Simulation summary

Within r2SCAN, the 99Ru Mössbauer spectrum of RuMo4Nb5 [P4/mmm] is found to have an isomer shift against Ru metal (Ru) of -0.02 mm/s, a quadrupole coupling (Ru) of -0.42 mm/s, a field gradient Vzz (Ru) of -5.47 ×10²¹ V/m² and a field gradient's asymmetry (Ru) of 0.00.
The 99Ru Mössbauer spectrum of RhRu2V [P4/mmm] was studied in r2SCAN, where its isomer shift against Ru metal (Ru) equals 0.06 mm/s, its quadrupole coupling (Ru) equals -0.08 mm/s, its field gradient Vzz (Ru) equals -1.08 ×10²¹ V/m² and its field gradient's asymmetry (Ru) equals 0.77.
Within r2SCAN, the 99Ru Mössbauer spectrum of MgRuIn [Cmcm] is found to have an isomer shift against Ru metal (Ru) of -0.67 mm/s, a quadrupole coupling (Ru) of 0.35 mm/s, a field gradient Vzz (Ru) of 4.50 ×10²¹ V/m² and a field gradient's asymmetry (Ru) of 0.17.
Within r2SCAN, the 99Ru Mössbauer spectrum of filled skutterudite Ru4ThP12 is found to have an isomer shift against Ru metal (Ru) of -0.18 mm/s, a quadrupole coupling (Ru) of 0.26 mm/s, a field gradient Vzz (Ru) of 3.38 ×10²¹ V/m² and a field gradient's asymmetry (Ru) of 0.00.
The 99Ru Mössbauer spectrum of ZnIr3Ru2 [P4/mmm] was studied in r2SCAN, where its isomer shift against Ru metal (Ru) equals -0.10 mm/s, its quadrupole coupling (Ru) equals -0.23 mm/s, its field gradient Vzz (Ru) equals -2.93 ×10²¹ V/m² and its field gradient's asymmetry (Ru) equals 0.00.
Within r2SCAN, the 99Ru Mössbauer spectrum of Pd2RhRu [R3m] is found to have an isomer shift against Ru metal (Ru) of -0.06 mm/s, a quadrupole coupling (Ru) of 0.24 mm/s, a field gradient Vzz (Ru) of 3.06 ×10²¹ V/m² and a field gradient's asymmetry (Ru) of 0.00.
The 99Ru Mössbauer spectrum of Hf5RuRh4 [P4/mmm] was studied in r2SCAN, where its isomer shift against Ru metal (Ru) equals -0.07 mm/s, its quadrupole coupling (Ru) equals 0.11 mm/s, its field gradient Vzz (Ru) equals 1.38 ×10²¹ V/m² and its field gradient's asymmetry (Ru) equals 0.00.
The 99Ru Mössbauer spectrum of Ru2GdB2 [Fddd] was studied in r2SCAN, where its isomer shift against Ru metal (Ru) equals 0.02 mm/s, its quadrupole coupling (Ru) equals 0.87 mm/s, its field gradient Vzz (Ru) equals 11.3 ×10²¹ V/m² and its field gradient's asymmetry (Ru) equals 0.67.
The 99Ru Mössbauer spectrum of Ru2NbCa [P4/mmm] was studied in r2SCAN, where its isomer shift against Ru metal (Ru) equals -0.09 mm/s, its quadrupole coupling (Ru) equals 0.15 mm/s, its field gradient Vzz (Ru) equals 1.93 ×10²¹ V/m² and its field gradient's asymmetry (Ru) equals 0.00.
The 99Ru Mössbauer spectrum of RuZrSc [Cmcm] was studied in r2SCAN, where its isomer shift against Ru metal (Ru) equals -0.04 mm/s, its quadrupole coupling (Ru) equals -0.63 mm/s, its field gradient Vzz (Ru) equals -8.19 ×10²¹ V/m² and its field gradient's asymmetry (Ru) equals 0.83.
The 99Ru Mössbauer spectrum of Rh6RuV3 [P21/m] was studied in r2SCAN, where its isomer shift against Ru metal (Ru) equals 0.02 mm/s, its quadrupole coupling (Ru) equals -0.22 mm/s, its field gradient Vzz (Ru) equals -2.89 ×10²¹ V/m² and its field gradient's asymmetry (Ru) equals 0.67.